DFT results

crystal & symmetry & functional & result \\
\hline
Hf3Ge2 & P4/mbm & DFT-r2SCAN & superconducting gap Δ 0.12 meV; λ$_{L}$ 70 nm; SC coherence length (ξ) 410 nm; phonon-enhanced Sommerfeld coefficient 11 mJ/(K² mol of formula units); density of states at the Fermi level for both spins 0.64 per eV per atom; plasma frequency ω$_{p}$ 3.4 eV \\
RuTe$_{2}$Zr$_{6}$ & P$\bar{6}$2m & PBEsol with spin–orbit coupling & superconducting gap Δ 0.28 meV; relative spread of the superconducting gap 40 %; λ$_{L}$ 72 nm; SC coherence length (ξ) 170 nm; phonon-enhanced Sommerfeld coefficient 25 mJ/(K² mol of formula units); density of states at the Fermi level for both spins 0.76 per eV per atom \\
YPtP & P-6m2 & PBEsol with spin–orbit coupling & superconducting gap Δ 0.10 meV; λ$_{L}$ 56 nm; SC coherence length (ξ) 810 nm; phonon-enhanced Sommerfeld coefficient 4.1 mJ/(K² mol of formula units); density of states at the Fermi level for both spins 0.40 per eV per atom; plasma frequency ω$_{p}$ 4.3 eV \\
GeLaNRu$_{2}$ & Cmcm & DFT-r2SCAN & superconducting gap Δ 0.050 meV; λ$_{L}$ 68 nm; SC coherence length (ξ) 1200 nm; phonon-enhanced Sommerfeld coefficient 7.6 mJ/(K² mol of formula units); density of states at the Fermi level for both spins 0.47 per eV per atom; plasma frequency ω$_{p}$ 3.4 eV \\
B2 TaW & - & PBEsol with spin–orbit coupling & superconducting gap Δ 0.028 meV; λ$_{L}$ 29 nm; SC coherence length (ξ) 3700 nm; phonon-enhanced Sommerfeld coefficient 5.5 mJ/(K² mol of formula units); density of states at the Fermi level for both spins 0.85 per eV per atom; plasma frequency ω$_{p}$ 8.0 eV \\
β-AgLi & Pm$\bar{3}$m & DFT-r2SCAN & superconducting gap Δ 0.023 meV; λ$_{L}$ 30 nm; SC coherence length (ξ) 7400 nm; phonon-enhanced Sommerfeld coefficient 1.8 mJ/(K² mol of formula units); density of states at the Fermi level for both spins 0.27 per eV per atom; plasma frequency ω$_{p}$ 7.7 eV \\
La4Pd3Ag & Pmm2 & DFT-r2SCAN & superconducting gap Δ 0.13 meV; λ$_{L}$ 58 nm; SC coherence length (ξ) 480 nm; phonon-enhanced Sommerfeld coefficient 24 mJ/(K² mol of formula units); density of states at the Fermi level for both spins 0.81 per eV per atom; plasma frequency ω$_{p}$ 4.2 eV \\